| Crystal | Symmetry | System | Theory | Remark | Result |
|---|---|---|---|---|---|
| trigonal Al3In3P2As4 | #156 | neutral In-on-Al antisite defect (next to 4 P), 48-site supercell, all Δμ = 0 relative to the elemental phases | HSE | - | formation energy E_f 0.5 eV |
| cubic InRh2Sc | #225 | - | r²SCAN | - | bulk modulus K 166 GPa |
| monoclinic LaTaO4 | P21/c | - | HSE | - | formation enthalpy -3.4 eV per atom |
| MgCdZn2S4 | R3m | - | r2SCAN+D3(BJ) | - | formation enthalpy -1.1 eV per atom |
| monoclinic ordered SrSe0.25S0.75 | #12 | Se vacancy | r2SCAN+rVV10 with HSE06 band edges | further charges may be stable | number of singly occupied orbitals in the +2 charge state 0.00; number of singly occupied orbitals in the +1 charge state 1; number of singly occupied orbitals in the 0 charge state 0.00 |
| orthorhombic Tc2LaSi2 | #74 | - | phonons alone in r2SCAN, at 300 K | - | r2SCAN electron mean free path at room temperature 6.6 nm |
| trigonal AlFeTeO6 | #163 | T/K = 300 | r2SCAN+U | - | frequency at 50% cumulative lattice thermal conductivity 91 cm-1; frequency at 90% cumulative lattice thermal conductivity 287 cm-1 |
| tetragonal AlCdIr2 | #123 | in the Ir2ZnAl lattice | r²SCAN | - | density of states within about 0.2 eV of the Fermi energy 0.248 states/eV per atom |